Simulation summary

Task: estimate the r²SCAN+U shifted to the HSE06 gap result for FeTi2(PO4)3 in R-3c.
Answer: static refractive index n(0) 2.78, optical dielectric constant 7.73, n at 589 nm 1.77, Δn (long-wavelength limit) 2.132, Δn(589 nm) 0.315 and direct absorption onset at α = 1 μm⁻¹ 0.51 eV